Ca4Bi4WO13 [P4/m, No. 83] was studied in a learned potential, on slabs that it relaxed and DFT didn't, where its Wulff-averaged surface energy from slabs optimized by a machine learning interatomic potential without DFT relaxation equals 0.29 J/m², its surface area share of the dominant form in the equilibrium morphology (slabs relaxed by ML potential, not DFT) equals 69 %, its flatness of the Wulff polyhedron based on surface slabs relaxed only with a machine-learned force field equals 1, its elongation of the equilibrium crystal shape from slabs relaxed with a machine-learned potential rather than DFT equals 1.64 and its Wulff shape sphericity (MLIP-relaxed slabs, no DFT relaxation) equals 0.85.
CsCuSnS3 [C2/c, No. 15] was studied in a learned potential, on slabs that it relaxed and DFT didn't, where its Wulff-averaged surface energy from slabs optimized by a machine learning interatomic potential without DFT relaxation equals 0.31 J/m², its surface area share of the dominant form in the equilibrium morphology (slabs relaxed by ML potential, not DFT) equals 41 %, its flatness of the Wulff polyhedron based on surface slabs relaxed only with a machine-learned force field equals 1.74, its elongation of the equilibrium crystal shape from slabs relaxed with a machine-learned potential rather than DFT equals 1.01 and its Wulff shape sphericity (MLIP-relaxed slabs, no DFT relaxation) equals 0.85.